When Cd3Pb (Pm-3m) is calculated with LDA (remark: doubtful: it includes the strain energy of another functional's geometry), the energy of mixing from Pb and Cd in the Fm-3m structure is 50.10 meV/atom.